Computed values

crystal & space group & method & remark & result \\
\hline
TaSi3C4 & P3m1 & GFN1-xTB (tight binding) & - & cell volume (Z = 1) 95.21 Å³ \\
CaBa3 & Fm-3m, #225 & DFT-PBEsol & - & unit cell volume (16 atoms) 796.0 Å³ \\
Y5BiTe5 & C2/m & r2SCAN+rVV10 & - & unit cell volume (22 atoms) 696.1 Å³; volume per atom 31.64 Å³ \\
PbIrBaO6 & P312, #149 & DFT-PBEsol & doubtful & volume of the conventional unit cell 147.6 Å³; number of atoms in the cell 9 \\
ZrGeSi & F222, #22 & DFT-PBE & - & cell volume 422.1 Å³; number of formula units Z 8 \\
Ti3NiS6 & R-3, #148 & DFT-r2SCAN & - & unit cell volume (hexagonal axes) 515.4 Å³; number of formula units Z 3 \\
Ga2In4P5As & P3m1, #156 & DFT-PBEsol & - & cell volume (12 atoms) 288.7 Å³ \\
AlMn4B5 & Cmcm, #63 & DFT-r2SCAN & - & unit cell volume (Z = 4) 354.8 Å³ \\
SnAgZr & F-43m, #216 & OFR2 & - & unit cell volume 267.6 Å³; number of formula units Z 4 \\
MgTi2O5 & Cmcm & DFT-r2SCAN & - & volume of the unit cell (32 atoms) 419.2 Å³ \\
Ge2Bi2Te5 & Cm, #8 & DFT-PBEsol & - & volume of the unit cell 563.5 Å³; number of formula units Z 2 \\
MoIrCuAl6 & I4mm & DFT (LDA) & - & cell volume V 296.6 Å³; number of formula units Z 2 \\